{"compound": "Y3Pt4Si4", "space_group": "Immm, orthorhombic", "method": "r2SCAN", "unscreened Drude ħω_p [eV]": 3.84, "lowest bare plasma energy over all polarisations [eV]": 3.36, "lowest plasmon energy ħω_pl [eV]": 16.21, "plasmonic figure of merit −ε′/ε″ at 633 nm": 0.12, "solar absorptivity of the opaque material [%]": 46, "visible light transmission (VLT) through a 10 nm film [%]": 43}
{"compound": "CaAu2Ga5", "space_group": "Immm, orthorhombic", "method": "r2SCAN", "unscreened Drude ħω_p [eV]": 5.40, "lowest bare plasma energy over all polarisations [eV]": 4.96, "lowest plasmon energy ħω_pl [eV]": 13.73, "plasmonic figure of merit −ε′/ε″ at 633 nm": 0.40, "solar absorptivity of the opaque material [%]": 31, "visible light transmission (VLT) through a 10 nm film [%]": 15}
{"compound": "VW", "space_group": "Cmmm, orthorhombic", "method": "r2SCAN", "unscreened Drude ħω_p [eV]": 7.18, "lowest bare plasma energy over all polarisations [eV]": 7.05, "lowest plasmon energy ħω_pl [eV]": 10.79, "plasmonic figure of merit −ε′/ε″ at 633 nm": 0.05, "solar absorptivity of the opaque material [%]": 36, "visible light transmission (VLT) through a 10 nm film [%]": 18}
{"compound": "Tm2Ni3Si5", "space_group": "Ibam, orthorhombic", "method": "r2SCAN", "unscreened Drude ħω_p [eV]": 3.41, "lowest bare plasma energy over all polarisations [eV]": 2.77, "lowest plasmon energy ħω_pl [eV]": 18.48, "solar absorptivity of the opaque material [%]": 45, "visible light transmission (VLT) through a 10 nm film [%]": 25, "width of the photon-energy range with hyperbolic dispersion [eV]": 0.00}
{"compound": "Sr2Ir5B4", "space_group": "Fmmm, orthorhombic", "method": "r2SCAN", "unscreened Drude ħω_p [eV]": 3.44, "lowest bare plasma energy over all polarisations [eV]": 3.24, "lowest plasmon energy ħω_pl [eV]": 15.18, "solar absorptivity of the opaque material [%]": 52, "visible light transmission (VLT) through a 10 nm film [%]": 24, "width of the photon-energy range with hyperbolic dispersion [eV]": 0.00}
{"compound": "LaMg4Ag", "space_group": "P-62m, hexagonal", "method": "r2SCAN", "unscreened Drude ħω_p [eV]": 3.20, "lowest bare plasma energy over all polarisations [eV]": 2.35, "lowest plasmon energy ħω_pl [eV]": 10.47, "plasmonic figure of merit −ε′/ε″ at 633 nm": 0.71, "solar absorptivity of the opaque material [%]": 33, "visible light transmission (VLT) through a 10 nm film [%]": 30}
{"compound": "Mg2IrZn2", "space_group": "C2/c, monoclinic", "method": "r2SCAN", "unscreened Drude ħω_p [eV]": 4.21, "lowest bare plasma energy over all polarisations [eV]": 3.17, "lowest plasmon energy ħω_pl [eV]": 14.68, "plasmonic figure of merit −ε′/ε″ at 633 nm": 0.17, "solar absorptivity of the opaque material [%]": 41, "visible light transmission (VLT) through a 10 nm film [%]": 28}
{"compound": "YPd5Ga2", "space_group": "I4/mmm, tetragonal", "method": "r2SCAN", "unscreened Drude ħω_p [eV]": 3.89, "lowest bare plasma energy over all polarisations [eV]": 3.09, "lowest plasmon energy ħω_pl [eV]": 11.94, "solar absorptivity of the opaque material [%]": 46, "visible light transmission (VLT) through a 10 nm film [%]": 25, "width of the photon-energy range with hyperbolic dispersion [eV]": 0.00}